{"formula": "CuNbO3F", "sg": "P-1", "case": "Cu 2p core level, reference: copper, in space group 225", "xc": "r²SCAN", "remark": "Divalent Cu's line probably comes out about 2 eV too low, so even the shift's sign may be wrong", "initial-state contribution to the core-level shift [eV]": -0.88}